First-principles data

- TaNb$_2$Sn (space group P4$_2$/mmc): PBEsol with spin–orbit coupling resistivity at 300 K with current parallel to a 140 uOhm cm, ρ$_c$(300 K) 130 uOhm cm